Simulation summary

crystal & symmetry & functional & frequency of the strongest IR mode [cm^-1] & band strength A of the most intense IR absorption [km/mol] & summed IR intensity ΣI_IR [km/mol] & max. polar LO freq. [cm^-1] \\
\hline
LiVO(PO4) & Pnma & r2SCAN+U and HSE06 & 991 & 1747 & 8359 & 1213 \\
Zn$_3$FeInO$_6$ & R3m & r2SCAN+U and HSE06 & 349 & 1602 & 6683 & 659 \\
chalcopyrite GaAlP$_2$ & - & DFT-r2SCAN & 434 & 747 & 1654 & 476 \\
InMoO$_4$F & C2/m & DFT-r2SCAN & 876 & 1411 & 4581 & 1008 \\
ZnCoAl$_4$O$_8$ & F$\bar{4}$3m & r2SCAN+U and HSE06 & 481 & 5975 & 10135 & 834 \\
orthorhombic potassium cyanide & Pmmn & DFT-r2SCAN & 165 & 78.8 & 268 & 2143 \\
CuBS2 & I-42d & DFT-r2SCAN & 654 & 649 & 1324 & 683 \\
yttrium oxynitrate (YO(NO$_3$)) & Pcca & r2SCAN+rVV10 and r2SCAN & 1596 & 983 & 4143 & 1665 \\
pyrostilpnite silver thioantimonite & - & DFT-r2SCAN & 321 & 205 & 1543 & 346 \\
CaFe$_3$O(PO$_4$)$_3$ & P2$_1$/m & r2SCAN+U and HSE06 & 1074 & 2489 & 18606 & 1244 \\
pyrite-type iron diselenide & - & DFT-r2SCAN & 309 & 886 & 1065 & 339 \\
MgSO4·H2O & C2/c & DFT-r2SCAN & 3308 & 2419 & 7499 & 3393 \\
Ag$_2$InAsS$_4$ & P1 & DFT-r2SCAN & 289 & 430 & 2654 & 346 \\
double perovskite Ca$_2$ScNbO$_6$ & - & DFT-r2SCAN & 229 & 1666 & 13812 & 751 \\
TiSn3O8 & Immm & DFT-r2SCAN & 382 & 3988 & 13340 & 774 \\
CoAuS$_2$ & R$\bar{3}$m & DFT-r2SCAN & 428 & 25.6 & 38.6 & 430 \\